First-principles data

alpha-quartz GeO<sub>2</sub> [P3<sub>2</sub>21]
functional: MACE-MPA-0 (machine-learned potential)
cell volume V: 129.3 Å³
number of atoms in the cell: 9

Cd3Se2S [Cc]
functional: PET-OMAD-S+D3(BJ) (machine-learned potential)
cell volume V (Z = 4): 626.9 Å³

KCuSc<sub>2</sub>S<sub>4</sub> [Cmcm]
functional: r²SCAN
cell volume V: 646.1 Å³
number of formula units Z: 4
volume per atom: 20.19 Å³

LaPtPb<sub>3</sub> [I4mm]
functional: AM05
cell volume V: 279.5 Å³
number of atoms in the cell: 10
volume per atom: 27.95 Å³

CaSn<sub>2</sub>Se<sub>3</sub> [P-3m1]
functional: HSE06
cell volume V (6 atoms): 163.9 Å³

TiMo [Cmmm]
functional: GGA-PBEsol
cell volume V: 61.65 Å³
number of formula units Z: 2

Hf3GeO8 [Cmmm]
functional: MACE-MPA-0 (machine-learned potential)
cell volume V (Z = 2): 252.0 Å³
volume per atom: 10.50 Å³

Ca<sub>3</sub>Cd<sub>2</sub>P<sub>4</sub> [C2/m]
functional: HSE12s+SOC
cell volume V: 404.3 Å³
number of atoms in the cell: 18
volume per atom: 22.46 Å³

Ni [Fm-3m]
functional: GGA-PBE
cell volume V: 43.49 Å³
number of atoms in the cell: 4

Sb<sub>2</sub>AsTe [R-3m]
functional: GGA-PBEsol
cell volume V (hexagonal axes): 322.8 Å³
number of formula units Z: 3

HfTa<sub>3</sub>Nb<sub>2</sub>C<sub>6</sub> [P3m1]
functional: vdW-DF3-opt2
cell volume V: 135.6 Å³
number of formula units Z: 1

Be4FeSn [F-43m]
functional: GGA-PBEsol
cell volume V: 237.1 Å³
number of atoms in the cell: 24

Pt<sub>6</sub>FeCo<sub>5</sub> [Immm]
functional: MACE-MPA-0 (machine-learned potential)
cell volume V (Z = 2): 334.8 Å³

Sr2ZrTiO6 [P4/mmm]
functional: rigid-ion Morse (force field)
cell volume V: 132.1 Å³
number of atoms in the cell: 10
volume per atom: 13.21 Å³

InP<sub>3</sub> [R-3m]
functional: WC
cell volume V (hexagonal axes, 24 atoms): 476.4 Å³

Zr<sub>6</sub>Pd<sub>16</sub>Ga<sub>7</sub> [Fm-3m]
functional: r²SCAN
cell volume V: 1877 Å³
number of formula units Z: 4